{"compound": "cubic MgNY3", "space_group": "Pm-3m", "system": "neutral Y interstitial (Y_i), supercell of 40 atoms", "method": "optB88-vdW", "density of states within about 0.4 eV of the Fermi level [states/eV per atom]": 0.762}
{"compound": "tetragonal CuPZr4", "space_group": "P4/mcc", "method": "DFT-r2SCAN", "formation energy [eV/atom]": -0.6}
{"compound": "orthorhombic BaGa2Te4", "space_group": "Cccm", "method": "DFT-r2SCAN", "volume [Å³/atom]": 36}
{"compound": "triclinic C4H10N3O5P", "space_group": "P-1", "method": "r2SCAN+rVV10", "energy above hull [meV/atom]": 118, "cohesive energy [eV/atom]": 4.52, "density [g/cm³]": 1.67}
{"compound": "hexagonal AlLa6Sb2", "space_group": "P-62m", "method": "r2SCAN+rVV10", "formation energy [eV/atom]": -0.8}
{"compound": "β-RuP4", "space_group": "P-1", "method": "HSE06+SOC", "undoped Seebeck coefficient (best conducting, 900 K) [μV/K]": 370, "undoped Seebeck coefficient (second, 900 K) [μV/K]": -209, "undoped Seebeck coefficient (third, 900 K) [μV/K]": -453}
{"compound": "tetragonal CrN3Nb2", "space_group": "I4/mmm", "method": "PET-OMat-S (machine-learned potential)", "volume [Å³/atom]": 10}
{"compound": "amorphous Hf-Ti-Si-O (cation ratio Hf:Ti:Si = 51:27:22)", "method": "r2SCAN+rVV10", "remark": "a learned potential made the glass", "mean Born charge (Hf) [e]": 5.03, "mean Born charge (O) [e]": -2.31, "mean Born charge (Si) [e]": 3.67, "mean Born charge (Ti) [e]": 4.57}
{"compound": "cubic Cl6GdK2Li", "space_group": "Fm-3m", "method": "r2SCAN+rVV10", "electrons per atom (filled shells, K 3p)": 6.0, "band centre from the valence band top (filled shells, K 3p) [eV]": -11.79, "electrons per atom (filled shells, Gd 5d)": 1.8, "electrons per atom (filled shells, Gd 4f)": 7.1, "band centre from the valence band top (filled shells, Gd 4f) [eV]": -2.77, "electrons per atom (filled shells, Cl 3p)": 5.6}
{"compound": "BaZnS2", "space_group": "Pnma", "method": "r2SCAN+rVV10", "volume [Å³/atom]": 24}
{"compound": "orthorhombic Hg2Co2O2(SO4)2·H2O", "space_group": "Pbcm", "method": "r2SCAN+U", "mean spins with what they induce (Co) [μB]": 3}
{"compound": "film of rhombohedral CdCN2 (01-12) on hexagonal WSe2 (0001)", "method": "r2SCAN+rVV10 with HSE06 band edges", "valence offset (film less substrate) [eV]": -0.482, "conduction offset (film less substrate) [eV]": 1.70}
{"compound": "tetragonal CuGa2Te4", "space_group": "P-42m", "method": "r2SCAN+rVV10", "reflectance (450 nm) [%]": 32, "reflectance (550 nm) [%]": 28, "reflectance (633 nm) [%]": 22, "reflectance (650 nm) [%]": 22}
{"compound": "FeAl2O4", "space_group": "Fd-3m", "method": "optB88-vdW", "remark": "in its own antiferromagnetic order", "magnetic moment [μB/atom]": 0.0}
{"compound": "tetragonal ordered Cd0.5Zn0.5Se", "space_group": "I-42d", "system": "vacancy on the Cd sublattice (VCd)", "method": "r2SCAN+rVV10 with HSE06 band edges", "remark": "further charges may be stable", "transition level above valence band (-1/-2) [eV]": 0.92, "transition level below conduction band (-1/-2) [eV]": 0.98}
{"compound": "monoclinic lutetium pyrosilicate (Lu2Si2O7)", "space_group": "C2/m", "system": "H interstitial (H_i), under the most favorable growth conditions for the defect", "method": "r2SCAN with HSE06 band edges", "formation energy with Fermi level at valence band top (charge +1) [eV]": -2.01, "formation energy with Fermi level at valence band top (charge 0) [eV]": 3.17, "formation energy with Fermi level at valence band top (charge -1) [eV]": 6.41}
{"compound": "cubic MgPd (110)/orthorhombic ScGe (111)", "method": "r2SCAN+rVV10", "work of separation [J/m²]": 2.09, "shortest distance across [Å]": 2.67, "contact potential [eV]": -0.11}
{"compound": "Y2RuPd3Si4", "space_group": "P-4m2", "method": "DFT-r2SCAN", "bulk modulus [GPa]": 151}
{"compound": "rhombohedral F6NiTe", "space_group": "R-3", "method": "r2SCAN+U", "mean spins with what they induce (Ni) [μB]": 2}
{"compound": "monoclinic C15H14N2O5W", "space_group": "P2_1", "method": "r2SCAN+rVV10", "mean Bader charge (N) [e]": -1.22, "mean Bader charge (H) [e]": 0.04, "mean Bader charge (W) [e]": 1.67, "mean Bader charge (C) [e]": 0.42, "mean Bader charge (O) [e]": -1.20}
{"compound": "CdAl2O4", "space_group": "Imma", "system": "+4.5% biaxial strain in the (001) plane, other dimensions held", "method": "r2SCAN+SOC", "calculated band gap [eV]": 2.3}
{"compound": "film of orthorhombic KNbO3 (010) on cubic MgSe (100)", "method": "r2SCAN+rVV10 with HSE06 band edges", "valence offset (film less substrate) [eV]": -3.49, "conduction offset (film less substrate) [eV]": -2.74}
{"compound": "monoclinic silicon disulfide (SiS2)", "space_group": "P2_1/c", "method": "DFT-HSE06", "calculated band gap [eV]": 4.1}
{"compound": "stannite-type copper zinc silicon sulfide", "system": "temperature: 300 K", "method": "DFT-r2SCAN", "median free path (heat carriers) [nm]": 180, "median speed (heat carriers) [km/s]": 2.9, "median lifetime (heat carriers) [ps]": 47}